First-principles data

La5Mg4Ga4 (I4/m) by r2SCAN meta-GGA -> logarithmic volume derivative of the magnetic moment 1.90, B 47.8 GPa
V6AlAs (Pm-3) by r2SCAN meta-GGA -> logarithmic volume derivative of the magnetic moment -0.34, B 187 GPa
orthorhombic MnCuAsS4 (Imma) by r2SCAN meta-GGA -> logarithmic volume derivative of the magnetic moment 1.23, B 80.5 GPa
Ba4Sr5Zn2 (P2/m) by r2SCAN meta-GGA -> logarithmic volume derivative of the magnetic moment 0.21, B 11.5 GPa
tetragonal Sn4CuCo (P4/mmm) by r2SCAN meta-GGA -> logarithmic volume derivative of the magnetic moment 6.63, B 79.1 GPa
rhombohedral Cr3MnSe8 (R-3m) by r2SCAN+rVV10 -> logarithmic volume derivative of the magnetic moment 0.39, B 40.1 GPa
La2Co3NiP4 (P-4m2) by r2SCAN meta-GGA -> logarithmic volume derivative of the magnetic moment 1.39, B 143 GPa
monoclinic Ir5Ni3Fe2 (C2/m) by r2SCAN meta-GGA -> logarithmic volume derivative of the magnetic moment 1.16, B 271 GPa
Co5Al4Ge (P4/mmm) by r2SCAN meta-GGA -> logarithmic volume derivative of the magnetic moment 2.28, B 182 GPa
hexagonal CuCo4La (P-6m2) by r2SCAN meta-GGA -> logarithmic volume derivative of the magnetic moment 0.75, B 127 GPa
Zn2NiO4 (Imma) by r2SCAN+U -> logarithmic volume derivative of the magnetic moment 3.22, B 176 GPa
orthorhombic Mn2LaC2 (Fddd) by r2SCAN meta-GGA -> logarithmic volume derivative of the magnetic moment 2.63, B 115 GPa